Simulation summary

G0W0 from r²SCAN predicts that orthorhombic Cu₃In (Pmmn, no. 59) (start: r²SCAN) has a hot-electron lifetime at 2 eV (G0W0) of 14.7 fs, an electron inelastic mean free path λ at 2 eV in the G0W0 approximation of 16.8 nm, a hot-hole lifetime at 2 eV (G0W0) of 20.7 fs, a hot-hole inelastic mean free path λ_h at 2 eV from one-shot GW of 4.6 nm and an electron inelastic mean free path λ at 5 eV in the G0W0 approximation of 4.4 nm. G0W0 from r²SCAN gives hexagonal Ta₅CN₄ (P6̄m2, no. 187) a hot-electron lifetime at 2 eV (G0W0) of 16.7 fs, an electron inelastic mean free path λ at 2 eV in the G0W0 approximation of 8.5 nm, an electron inelastic mean free path λ at 5 eV in the G0W0 approximation of 1.6 nm, a hot-hole lifetime at 2 eV (G0W0) of 4.5 fs and a hot-hole inelastic mean free path λ_h at 2 eV from one-shot GW of 1.2 nm. G0W0 from r²SCAN gives ScPo (P63/mmc) (start: r²SCAN) a hot-electron lifetime at 2 eV (G0W0) of 1.4 fs, an electron inelastic mean free path λ at 2 eV in the G0W0 approximation of 0.4 nm, a hot-hole lifetime at 2 eV (G0W0) of 14.0 fs, a hot-hole inelastic mean free path λ_h at 2 eV from one-shot GW of 7.3 nm and an electron inelastic mean free path λ at 5 eV in the G0W0 approximation of 0.7 nm. G0W0 from r²SCAN predicts that B1 YTe has a hot-electron lifetime at 2 eV (G0W0) of 2.9 fs, an electron inelastic mean free path λ at 2 eV in the G0W0 approximation of 1.4 nm and an electron inelastic mean free path λ at 5 eV in the G0W0 approximation of 0.7 nm. G0W0 from r²SCAN gives ZrNiH3 (Cmcm) a hot-electron lifetime at 2 eV (G0W0) of 6.2 fs, an electron inelastic mean free path λ at 2 eV in the G0W0 approximation of 2.4 nm, an electron inelastic mean free path λ at 5 eV in the G0W0 approximation of 0.6 nm, a hot-hole lifetime at 2 eV (G0W0) of 3.6 fs and a hot-hole inelastic mean free path λ_h at 2 eV from one-shot GW of 0.5 nm. G0W0 from r²SCAN gives rhombohedral Sn₂AsTe (R3̄m, no. 166) (start: r²SCAN) a hot-electron lifetime at 2 eV (G0W0) of 15.2 fs, an electron inelastic mean free path λ at 2 eV in the G0W0 approximation of 18.4 nm, a hot-hole lifetime at 2 eV (G0W0) of 8.2 fs, a hot-hole inelastic mean free path λ_h at 2 eV from one-shot GW of 7.7 nm and an electron inelastic mean free path λ at 5 eV in the G0W0 approximation of 2.8 nm. G0W0 from r²SCAN gives hexagonal Zr₅Sn₃S (P6₃/mcm, no. 193) a hot-electron lifetime at 2 eV (G0W0) of 6.4 fs, an electron inelastic mean free path λ at 2 eV in the G0W0 approximation of 1.6 nm, an electron inelastic mean free path λ at 5 eV in the G0W0 approximation of 0.4 nm, a hot-hole lifetime at 2 eV (G0W0) of 7.2 fs and a hot-hole inelastic mean free path λ_h at 2 eV from one-shot GW of 1.5 nm. G0W0 from r²SCAN gives orthorhombic NbW₃ (Immm, no. 71) a hot-electron lifetime at 2 eV (G0W0) of 18.6 fs, an electron inelastic mean free path λ at 2 eV in the G0W0 approximation of 13.4 nm, an electron inelastic mean free path λ at 5 eV in the G0W0 approximation of 1.7 nm, a hot-hole lifetime at 2 eV (G0W0) of 11.9 fs and a hot-hole inelastic mean free path λ_h at 2 eV from one-shot GW of 5.2 nm. G0W0 from r²SCAN predicts that half-Heusler NbCoSb (F4̄3m, no. 216) has a hot-electron lifetime at 2 eV (G0W0) of 2.6 fs, an electron inelastic mean free path λ at 2 eV in the G0W0 approximation of 1.4 nm, an electron inelastic mean free path λ at 5 eV in the G0W0 approximation of 1.4 nm, a hot-hole lifetime at 2 eV (G0W0) of 9.8 fs and a hot-hole inelastic mean free path λ_h at 2 eV from one-shot GW of 1.9 nm. G0W0 from r²SCAN predicts that hexagonal YHf₃N₄ (P6₃/mmc, no. 194) has a hot-electron lifetime at 2 eV (G0W0) of 6.5 fs, an electron inelastic mean free path λ at 2 eV in the G0W0 approximation of 4.1 nm, an electron inelastic mean free path λ at 5 eV in the G0W0 approximation of 0.8 nm, a hot-hole lifetime at 2 eV (G0W0) of 4.6 fs and a hot-hole inelastic mean free path λ_h at 2 eV from one-shot GW of 3.27 nm. G0W0 from r²SCAN predicts that D022 NbAl3 (I4/mmm) has a hot-electron lifetime at 2 eV (G0W0) of 14.6 fs, an electron inelastic mean free path λ at 2 eV in the G0W0 approximation of 5.9 nm, an electron inelastic mean free path λ at 5 eV in the G0W0 approximation of 1.6 nm, a hot-hole lifetime at 2 eV (G0W0) of 11.2 fs and a hot-hole inelastic mean free path λ_h at 2 eV from one-shot GW of 5.2 nm.